First-principles data

Q: What does r²SCAN give for Ni5SnGe (P4/mmm)?
A: The states at the Fermi level per eV per atom of its element (Ni 3d) is 0.19, the states at the Fermi level per eV per atom of its element (Sn 5s) is 0.036, the states at the Fermi level per eV per atom of its element (Sn 5p) is 0.17, the states at the Fermi level per eV per atom of its element (Ge 4s) is 0.011 and the states at the Fermi level per eV per atom of its element (Ge 4p) is 0.11.